Ca2GaRh2Sn3 in Cm was studied in r2SCAN, where its bare conduction-electron plasma energy E_p equals 4.27 eV, its lowest unscreened intraband plasma energy over electric-field directions equals 3.68 eV, its position of the lowest plasmon resonance equals 13.27 eV, its −Re(ε)/Im(ε) at a wavelength of 633 nm equals 0.01, its α_s (opaque sample) equals 44 % and its visible light transmission (VLT) through a 10 nm film equals 34 %.
CeB2C2 in P4/mbm was studied in r2SCAN, where its bare conduction-electron plasma energy E_p equals 3.26 eV, its position of the lowest plasmon resonance equals 17.68 eV, its α_s (opaque sample) equals 57 %, its visible light transmission (VLT) through a 10 nm film equals 53 % and its interband ε_2 averaged over 800–2500 nm equals 16.
Ag2SbY5 in I4/mcm was studied in r2SCAN, where its bare conduction-electron plasma energy E_p equals 2.08 eV, its lowest unscreened intraband plasma energy over electric-field directions equals 1.91 eV, its position of the lowest plasmon resonance equals 12.99 eV, its −Re(ε)/Im(ε) at a wavelength of 633 nm equals 0.37, its α_s (opaque sample) equals 45 % and its visible light transmission (VLT) through a 10 nm film equals 42 %.
BaGa6Pd4 in P-6m2 was studied in r2SCAN, where its bare conduction-electron plasma energy E_p equals 5.01 eV, its lowest unscreened intraband plasma energy over electric-field directions equals 4.00 eV, its position of the lowest plasmon resonance equals 12.66 eV, its −Re(ε)/Im(ε) at a wavelength of 633 nm equals 0.88, its α_s (opaque sample) equals 30 % and its visible light transmission (VLT) through a 10 nm film equals 30 %.
Within r2SCAN, Mn2N (dimanganese nitride) in P4_2/mnm is found to have a bare conduction-electron plasma energy E_p of 2.23 eV, a lowest unscreened intraband plasma energy over electric-field directions of 1.86 eV, a position of the lowest plasmon resonance of 10.25 eV, an α_s (opaque sample) of 54 %, a visible light transmission (VLT) through a 10 nm film of 29 % and a width of the hyperbolic region of 0.00 eV.
Within r2SCAN+rVV10, LaMnC in P4/nmm is found to have a bare conduction-electron plasma energy E_p of 3.22 eV, a lowest unscreened intraband plasma energy over electric-field directions of 2.44 eV, a position of the lowest plasmon resonance of 11.38 eV, a −Re(ε)/Im(ε) at a wavelength of 633 nm of 0.20, an α_s (opaque sample) of 47 % and a visible light transmission (VLT) through a 10 nm film of 34 %.
CuZn3Zr in P2_1/m was studied in r2SCAN, where its bare conduction-electron plasma energy E_p equals 3.63 eV, its lowest unscreened intraband plasma energy over electric-field directions equals 2.98 eV, its position of the lowest plasmon resonance equals 14.21 eV, its −Re(ε)/Im(ε) at a wavelength of 633 nm equals 0.17, its α_s (opaque sample) equals 41 % and its visible light transmission (VLT) through a 10 nm film equals 29 %.
Ga3Ni4Si in R3 was studied in r2SCAN, where its bare conduction-electron plasma energy E_p equals 4.20 eV, its position of the lowest plasmon resonance equals 18.16 eV, its α_s (opaque sample) equals 46 %, its visible light transmission (VLT) through a 10 nm film equals 21 %, its width of the hyperbolic region equals 0.00 eV and its interband ε_2 averaged over 800–2500 nm equals 24.
Within r2SCAN, NbRu2Ti in P4/mmm is found to have a bare conduction-electron plasma energy E_p of 4.64 eV, a lowest unscreened intraband plasma energy over electric-field directions of 3.91 eV, a position of the lowest plasmon resonance of 10.65 eV, an α_s (opaque sample) of 40 %, a visible light transmission (VLT) through a 10 nm film of 12 % and a width of the hyperbolic region of 0.00 eV.
Y3Bi2Se in Immm was studied in r2SCAN+rVV10, where its bare conduction-electron plasma energy E_p equals 3.69 eV, its lowest unscreened intraband plasma energy over electric-field directions equals 3.43 eV, its position of the lowest plasmon resonance equals 1.10 eV, its optical transparency window width ΔE above the plasmon equals 0.00 eV, its α_s (opaque sample) equals 62 % and its visible light transmission (VLT) through a 10 nm film equals 38 %.
AlBaCu in P4/nmm was studied in r2SCAN+rVV10, where its bare conduction-electron plasma energy E_p equals 3.98 eV, its lowest unscreened intraband plasma energy over electric-field directions equals 2.07 eV, its position of the lowest plasmon resonance equals 9.52 eV, its −Re(ε)/Im(ε) at a wavelength of 633 nm equals 0.65, its α_s (opaque sample) equals 40 % and its visible light transmission (VLT) through a 10 nm film equals 42 %.